DFT results

compound; space group; case; method; result
MgBr2(0001) covered by BiOBr(001); -; -; r²SCAN+rVV10 with HSE06 band edges; "valence band offset (film relative to the substrate) 0.120 eV; conduction band offset (film relative to the substrate) -2.54 eV"
BaNi9P5; P63/mmc; (0001) surface, outermost layer a half layer of Ba, subsurface P; r2SCAN; surface energy σ 1.4 J/m²
Au2Se; Pn-3m; -; TM; average volume per atom 28 Å3/atom
Ca2Ag3Sn2; C2/m; -; r2SCAN; "mean net atomic charge of Ca from Bader analysis 1.39 e; mean net atomic charge of Ag from Bader analysis -0.52 e; mean net atomic charge of Sn from Bader analysis -0.61 e"
Ir5InAl4; P4/mmm; -; PET-MAD-S 1.6 (machine-learned potential); "isotropic shear modulus μ (Hill approximation) 103.0 GPa; Young's modulus (Voigt–Reuss–Hill average) 263.2 GPa; C11 337.4 GPa; C12 109.3 GPa; C13 149.4 GPa; C33 280.2 GPa"
HgP2; P63/mmc; at 2 GPa; r²SCAN+D3(BJ); average volume per atom 21 Å3/atom
BiGeTe3; C2/m; -; HSE06+SOC; "thermoelectric power of the undoped crystal along its least conducting principal axis at room temperature 81 μV K⁻¹; thermoelectric power of the undoped crystal along its least conducting principal axis at 600 K 78 μV K⁻¹; thermoelectric power of the undoped crystal along its least conducting principal axis at 900 K 83 μV K⁻¹"
SbOF3; P-1; mobile electrons; r²SCAN+SOC; "S (300 K, doping 1e+18 cm⁻³) -451 μV K⁻¹; S (300 K, doping 1e+19 cm⁻³) -257 μV K⁻¹; S (300 K, doping 1e+20 cm⁻³) -95 μV K⁻¹; S (300 K, doping 1e+21 cm⁻³) -24 μV K⁻¹"